{"formula": "CsLiTlBi", "sg": "R3m", "xc": "MACE-MPA-0 (machine-learned potential)", "unit cell volume (hexagonal axes, 12 atoms) [Å³]": 465.7}